Simulation summary

monoclinic Mg$_{2}$Ge$_{3}$ZnS$_{6}$ [P2/m] by DFT (PBEsol) => unit cell volume (12 atoms) 215.2 Å³
tetragonal Ag$_{3}$Sn [I4/mmm] by r²SCAN+rVV10 => unit cell volume (8 atoms) 147.9 Å³
L12 Pd$_{3}$Lu by DFT-LDA => unit cell volume (4 atoms) 62.97 Å³
WGaSi [P6222] by r2SCAN meta-GGA => unit cell volume 513.4 Å³, number of formula units Z 12